DFT results

According to r2SCAN+rVV10, the (0 0 1) face of O<sub>6</sub>Sn<sub>3</sub>W (#15) (O termination above Sn) has a Δz of surface O (positive away from the slab center) of -0.01 Å.
At the HSE06 + SOC level, electrons in BaBe2(BO3)2 (Fddd) shows a Seebeck coefficient at room temperature and a carrier concentration of 1e+18 cm⁻³ of -410 μV/K, a Seebeck coefficient at room temperature and a carrier concentration of 1e+19 cm⁻³ of -218 μV/K, a Seebeck coefficient at room temperature and a carrier concentration of 1e+20 cm⁻³ of -75 μV/K and a Seebeck coefficient at room temperature and a carrier concentration of 1e+21 cm⁻³ of -44 μV/K.
At the r2SCAN+rVV10 level, triclinic C7H10AgN3O3 (P-1) shows a N 2p electron count per atom (filled states) of 3.1, a centroid of the occupied N 2p PDOS (E<sub>VBM</sub> = 0) of -6.21 eV, a H 1s electron count per atom (filled states) of 0.6 and a centroid of the occupied H 1s PDOS (E<sub>VBM</sub> = 0) of -6.38 eV.
According to r2SCAN+rVV10 with HSE06 band edges, a fcc Pt (110) contact on cubic GaAs (110) (remark: this method failed a lab check: a barrier's change between two metals on one substrate) has a Schottky barrier height for electrons of 0.885 eV and a Schottky barrier height for holes of 0.421 eV. Experimentally, Pt on GaAs has a Schottky barrier for electrons of 0.9 eV (300 K, n-type, CE surface, I-V) and a Schottky barrier for holes of 0.48 eV (300 K, p-type).
At the rev-vdW-DF2 level, Sn3S5Te (P3m1) shows a mean atomic volume of 24.4 Å³ per atom.
According to DFT-r2SCAN, amorphous Nb58Zr18Te24 oxide (remark: a learned potential made the glass) has a total dielectric constant (electronic + ionic) of 26.522.
According to r2SCAN+rVV10, BrCl<sub>2</sub>F<sub>3</sub>Rb<sub>6</sub> (#12) has an energy separation ΔE to the next valence band of 0.14 eV.
According to r2SCAN+rVV10, a film of C15 PrMg<sub>2</sub> (111) on rhombohedral La<sub>2</sub>GeI<sub>2</sub> (0001) has a minimum distance across the interface d<sub>min</sub> of 3.18 Å and a dipole potential step across the interface of -1.08 eV.
At the DFT-r2SCAN level, Ba3CaTe4 (Cmmm) (-2% biaxial strain in the (001) plane) shows a softest optical mode frequency at q = 0 (negative if unstable) of 40.81 cm-1, an average high-frequency dielectric constant of 5.588 and a mean long-wavelength refractive index of 2.364.
At the DFT-r2SCAN level, FeGe<sub>2</sub>Sc<sub>2</sub> (#55) shows a compression modulus of 100 GPa.
At the r2SCAN+rVV10 with HSE06 band edges level, the single-layer PbI<sub>2</sub>/Pt (100) interface (remark: the sheet didn't stay whole; this method failed a lab check: a barrier's change between two contacts, against spectra) shows a Schottky barrier height for holes of 1.42 eV.
At the DFT-r2SCAN level, AuBiPd<sub>6</sub> (#225) shows a density of electronic states at ε<sub>F</sub> of 0.58 per eV per atom.